Simulation summary

Q: What does SCAN give for rhombohedral P$_{2}$S$_{2}$Se (R$\bar{3}$m)?
A: The calculated band gap is 0.43 eV.

Q: What does G0W0 with spin-orbit coupling give for rhombohedral perovskite BiAlO$_{3}$?
A: The calculated band gap is 3.92 eV.

Task: estimate the DFT-HSE06 result for Na3N (P6/mmm).
Answer: calculated band gap 0.00 eV

Task: estimate the HSE06+D3 result for tetragonal mercury(I) bromide (HgBr) (I4/mmm).
Answer: calculated band gap 3.11 eV

Task: estimate the HSE12s result for orthorhombic Sr$_{2}$Zn$_{2}$Al (Immm).
Answer: calculated band gap 0.00 eV

Q: What does DFT-HSE06 give for KGa2VO6 (C2/c)?
A: The calculated band gap is 4.58 eV.

Task: estimate the DFT-HSE06 result for orthorhombic SrNiH$_{4}$ (Cmcm).
Answer: calculated band gap 1.27 eV

Q: What does r²SCAN+rVV10 give for rhombohedral LaYSbAs (R3m)?
A: The calculated band gap is 0.00 eV.

Task: estimate the DFT-HSE06 result for La2Fe2O7 (Fd-3m).
Answer: calculated band gap 0.00 eV

Q: What does MS0 give for CdSbP (C2)?
A: The calculated band gap is 0.44 eV.

Q: What does DFT-HSE06 give for tetragonal SrPdAuSi$_{2}$(1 0 0) (I$\bar{4}$m2) (6.5 Å thick film)?
A: The calculated band gap is 0.00 eV.

Q: What does DFT-HSE06 give for triclinic InAsSe$_{3}$S (P1)?
A: The calculated band gap is 1.94 eV.